Simulation summary

VNi2Pd (P4/mmm)
functional: PBEsol+SOC
remark: another spin order may be lower
magnetic moment per formula unit: 1.10 μB

Ni3In (P63/mmc)
functional: DFT (PBEsol)
remark: the magnetic order is undecided
magnetic moment per formula unit: 0.51 μB

FePtPdNi (No. 47)
functional: DFT (PBE)
magnetic moment per formula unit: 4.71 μB

K3OBr (Pm-3m)
functional: vdW-DF-cx
magnetic moment per formula unit: 0.00 μB

UCoP2 (P4/nmm)
functional: r2SCAN meta-GGA
magnetic moment per formula unit: 2.62 μB

Ba₂Bi₂NiTe₂O₁₂ (No. 148)
functional: HSE06 hybrid DFT
remark: another spin order may be lower
magnetic moment per formula unit: 2.00 μB

MnGeP₂ (No. 122)
functional: SCAN
remark: in its own antiferromagnetic order
magnetic moment per formula unit: 0.00 μB

CaTi₃N₄ (No. 166)
functional: r2SCAN meta-GGA
magnetic moment per formula unit: 0.00 μB

Sr₂Ge₂Si (No. 69)
functional: r2SCAN meta-GGA
magnetic moment per formula unit: 0.00 μB

YCoIn₂ (No. 63)
functional: r2SCAN meta-GGA
magnetic moment per formula unit: 0.00 μB

Co₉AgSn₂ (No. 164)
functional: DFT (PBEsol)
remark: another spin order may be lower
magnetic moment per formula unit: 12.36 μB

ScTiCu₂ (No. 123)
functional: r2SCAN meta-GGA
remark: other calculations of this phase find no net moment
magnetic moment per formula unit: 0.78 μB

Mn₂FeIr₂CoGa₂ (No. 115)
functional: DFT-LDA
remark: another spin order may be lower
magnetic moment per formula unit: 7.10 μB

Mn₂V₂O₇ (No. 12)
functional: DFT (PBEsol)
magnetic moment per formula unit: 10.00 μB

BaPbV₂O₇ (No. 4)
functional: r2SCAN+rVV10
magnetic moment per formula unit: 0.00 μB

Ba3P (R-3m)
functional: r2SCAN+rVV10
remark: the magnetic order is undecided
magnetic moment per formula unit: 0.00 μB

VGa (No. 123)
functional: r2SCAN meta-GGA
magnetic moment per formula unit: 0.00 μB

Dy₅Si₂BO₁₃ (No. 11)
functional: r2SCAN meta-GGA
remark: 4f moments left out
magnetic moment per formula unit: 0.00 μB

KNa₂PO₄ (No. 11)
functional: r2SCAN+rVV10
magnetic moment per formula unit: 0.00 μB

CaIn₂P₂ (No. 166)
functional: r2SCAN meta-GGA
magnetic moment per formula unit: 0.00 μB

CdP₂O₆ (No. 98)
functional: DFT (PBE)
magnetic moment per formula unit: 0.00 μB

Rb3Ag2HP4O14 (P-1)
functional: r2SCAN meta-GGA
magnetic moment per formula unit: 0.00 μB

VCo₂NiSi₂ (No. 26)
functional: revTPSS
remark: another spin order may be lower
magnetic moment per formula unit: 2.22 μB

RbCoO₂ (No. 33)
functional: r2SCAN+U
magnetic moment per formula unit: 0.00 μB

KBa(BH₄)₂ (No. 166)
functional: r2SCAN+rVV10
magnetic moment per formula unit: 0.00 μB

NaYIrO4 (Amm2)
functional: r2SCAN meta-GGA
remark: the magnetic order is undecided
magnetic moment per formula unit: 0.2 μB

Sc₂MnAlB₂ (No. 8)
functional: r2SCAN meta-GGA
magnetic moment per formula unit: 0.00 μB

La4Te3I (C2/m)
functional: r2SCAN meta-GGA
magnetic moment per formula unit: 0.00 μB

CoAl (No. 166)
functional: RPBE
remark: another spin order may be lower
magnetic moment per formula unit: 0.76 μB

Sr2RuNbO6 (I4/m)
functional: DFT (PBE)
magnetic moment per formula unit: 0.94 μB

HfVSe4 (P2/m)
functional: PBE+D3(BJ)
magnetic moment per formula unit: 1.14 μB

Li₂Zr₂CN₂ (No. 166)
functional: r2SCAN meta-GGA
magnetic moment per formula unit: 0.00 μB